Within r²SCAN, intermetallic LaPtCu4 (space group P-6m2, #187) is found to have an ab-plane electron-phonon resistivity at 300 K of 29.91 μΩ-cm, a c-axis resistivity due to electron-phonon scattering at 300 K of 11.73 μΩ-cm, a total EPC strength λ of 0.295 and a 300 K electron mean free path of 7.874 nm.
intermetallic Ca2NiAu3Ga4 (space group P-4m2, #115) (+1.2% equibiaxial strain in (100)) was studied in r²SCAN+rVV10, where its DOS near EF (about ±0.2 eV) equals 0.440 states/eV per atom and its avg. in-plane stress (+ = tension) equals 1.583 GPa.
Within r²SCAN+U, Cs2Co3RhF12 (cesium cobalt rhodium fluoride) (space group C2/m, #12) is found to have a fluorine 2p occupation number per atom of 5.7 and an occupied F 2p band centre relative to EF of -4.30 eV.
NiAs-type NbS (space group P63/mmc) was studied in r²SCAN, where its centre wavenumber of the strongest Raman band equals 309 cm-1.
Ga4PAsSb2 (space group Pmm2, #25) was studied in PBEsol+D4+SOC, where its ΘD (elastic) equals 300.6 K.
Within OFR2, TaVB4 (space group P6/mmm) is found to have a heat of formation of -0.68 eV/atom.
Within r²SCAN + SOC, Rb2Ce2S5 (rubidium cerium sulfide) (space group Cmce, #64) is found to have a magnitude of the valence-band spin splitting of 0.00 meV, a spin-splitting coefficient αVB of 0.00 eV Å, a spin-orbit-induced spin splitting in the conduction band of 0.00 meV and a conduction-band spin-splitting coefficient α of 0.00 eV Å.
Within r²SCAN, CaOBr2 (space group Cm) is found to have an oxygen 2p occupation number per atom of 4.9, a barycentre of the filled part of the O 2p band referenced to the valence band edge Ev of -2.94 eV, a bromine 4p occupation number per atom of 5.2 and a barycentre of the filled part of the Br 4p band referenced to the valence band edge Ev of -1.82 eV.
Cs2TaBr4F2 (space group C2/m) was studied in r²SCAN+rVV10, where its splitting between the top valence band and the next same-spin band equals 2.16 eV.
Within r²SCAN, Mg2InGa3 (space group C2/c) is found to have a volume-normalized absorption cross section of a small nanosphere in water (400–700 nm) of 4.2 μm²/μm³ and a volume-normalized absorption cross section of a small nanosphere in water (700–1350 nm) of 1.1 μm²/μm³.
CaPd2Ge2 (space group P4/nmm) was studied in r²SCAN, where its volume-normalized absorption cross section of a small nanosphere in water (400–700 nm) equals 37 μm²/μm³ and its volume-normalized absorption cross section of a small nanosphere in water (700–1350 nm) equals 3.5 μm²/μm³.
Within r²SCAN, Ga2AlB3N2P4 (space group Cm, #8) is found to have a volume of 13.2 Å³/atom.
Within r²SCAN, Ce6MnSi2S14 (space group P3, #143) is found to have a magnetic moment of 0.48 μ_B/atom.
Within r²SCAN+rVV10, a (010)-oriented surface of MgPb3S3Se (space group Cm, #8) (10.2 Å thick layer) is found to have an E_surf of 0.60 J/m².
Within r²SCAN+rVV10, SnS2 (0001) grown on SrSb2O6 (11-20) is found to have a separation work of 0.282 J/m², a minimum interfacial distance of 2.93 Å and an interface dipole potential step ΔV of -0.103 eV.
Within PBEsol, HfSi3O8 (space group Immm, #71) is found to have a Hf–neighbour distance averaged over the 6 closest atoms of 2.012 Å.
Ba2CrMoO6 (barium chromium molybdenum oxide) (space group I4/mmm, #139) was studied in r²SCAN+U, where its m* of holes parallel to the (001) plane equals 1.3 m_e.
Mg2PdZn2 (space group C2/c) was studied in r²SCAN, where its volume-normalized absorption cross section of a small nanosphere in water (400–700 nm) equals 17 μm²/μm³ and its volume-normalized absorption cross section of a small nanosphere in water (700–1350 nm) equals 2.6 μm²/μm³.
Within r²SCAN, TaCoAs (tantalum cobalt arsenide) (space group P-62m, #189) is found to have a magnitude of CQ(Co) of 9.91 MHz and a highest pure quadrupole resonance frequency of cobalt of 2.10 MHz.
In2Sb2S3Se3 (space group R3m, #160) was studied in PET-OMat-S+D3(BJ) (machine-learned potential), where its wavenumber of the lowest-lying optical phonon at the Brillouin zone centre (negative if imaginary) equals 23.99 cm-1.
BaAgAu2Zn (space group I-4m2) was studied in r²SCAN, where its DOS(EF) equals 0.46 per eV per atom.
Within r²SCAN, intermetallic Mg3Zn3Ga (space group C2/m, #12) is found to have a hyperbolic bandwidth of 0.00 eV and an absorptive part ε2 of the interband dielectric function averaged from 800 to 2500 nm of 48.
C9H7NO4Zn (space group C2/c, #15) was studied in r²SCAN+rVV10, where its vibrational Helmholtz free energy at 50 K equals 190 meV atom⁻¹, its vibrational Helmholtz free energy at 100 K equals 189 meV atom⁻¹, its vibrational Helmholtz free energy at 200 K equals 184 meV atom⁻¹, its vibrational Helmholtz free energy at 298 K equals 176 meV atom⁻¹, its vibrational Helmholtz free energy at 600 K equals 129 meV atom⁻¹ and its vibrational Helmholtz free energy at 1000 K equals 28 meV atom⁻¹.
intermetallic SrZnInGa2 (space group Imm2, #44) was studied in PET-OMAD-S (machine-learned potential), where its wavenumber of the lowest-lying optical phonon at the Brillouin zone centre (negative if imaginary) equals 61.76 cm-1.